orthorhombic Mo2NbVSe8 in Pmm2, no. 25 by rVV10 → volume of the unit cell 258.6 Å³, number of formula units Z 1
tetragonal W2Mo2GeSi7 in P4mm, no. 99 by MACE-MPA-0 (machine-learned potential) → volume of the unit cell 164.6 Å³, number of formula units Z 1
FeB-type hafnium monosilicide in Pnma, no. 62 by SCAN+rVV10 → volume of the unit cell 133.0 Å³, number of formula units Z 4
cadmium dolomite (CdMgC2O6) by DFT (PBE) → volume of the unit cell (hexagonal axes) 322.2 Å³, number of formula units Z 3
L12 AuCu3 by DFT (PBEsol) → volume of the unit cell 51.21 Å³, number of formula units Z 1
Mg6ZnO7 in I4/mmm by rigid-ion Morse (force field) → volume of the unit cell (Z = 2) 264.9 Å³, volume per atom 9.461 Å³
orthorhombic HfTi2MoSi4 in Pmm2, no. 25 by r2SCAN meta-GGA → volume of the unit cell 124.4 Å³, number of formula units Z 1, volume per atom 15.55 Å³
rock-salt lead(II) selenide by CHGNet 0.3.0 (machine-learned potential) → volume of the unit cell (8 atoms) 240.4 Å³
orthorhombic LaGaTe2 in Pmn21, no. 31 by DFT (PBEsol) → volume of the unit cell (8 atoms) 226.5 Å³
fcc titanium by EAM (force field) → volume of the unit cell 71.72 Å³, number of atoms in the cell 4
wurtzite cadmium(II) telluride by rSCAN → volume of the unit cell 141.6 Å³, number of atoms in the cell 4, volume per atom 35.40 Å³
orthorhombic TaPd2 in Immm, no. 71 by r2SCAN+rVV10 → volume of the unit cell 92.85 Å³, number of formula units Z 2
cubic TaIrGe in F-43m, no. 216 by r2SCAN meta-GGA → volume of the unit cell (Z = 4) 214.2 Å³
rhombohedral GeCl3 in R-3, no. 148 by HSE06+D3 → volume of the unit cell (hexagonal axes) 795.3 Å³, number of formula units Z 6
triclinic Au2P2Se3S in P1, no. 1 by BEEF-vdW → volume of the unit cell (8 atoms) 205.5 Å³
triclinic K2LiIF6 in P-1, no. 2 by r2SCAN meta-GGA → volume of the unit cell 174.6 Å³, number of atoms in the cell 10
monoclinic LaYSc2O6 in Cm, no. 8 by DFT (PBEsol) → volume of the unit cell 260.6 Å³, number of formula units Z 2
SrGeO3 in Pm-3m by r2SCAN meta-GGA → volume of the unit cell 55.20 Å³, number of formula units Z 1
monoclinic Fe2Ni2Ir in P21/m, no. 11 by r2SCAN meta-GGA → volume of the unit cell (Z = 4) 244.0 Å³
monoclinic RbKTl2Cl4 in P2/m, no. 10 by DFT-LDA → volume of the unit cell 241.2 Å³, number of formula units Z 1
orthorhombic VTcN4H4 in Pmma, no. 51 by r2SCAN meta-GGA → volume of the unit cell (20 atoms) 160.2 Å³, volume per atom 8.010 Å³
LiCuSc2S4 in I-42m by HSE06 hybrid DFT → volume of the unit cell (Z = 2) 351.2 Å³
rhombohedral Sn3Bi2As6 in R3m, no. 160 by r2SCAN+rVV10 → volume of the unit cell (hexagonal axes) 823.0 Å³, number of atoms in the cell 33
rhombohedral tetracesium lead hexabromide by DFT (PBE) → volume of the unit cell (hexagonal axes) 3014 Å³, number of formula units Z 6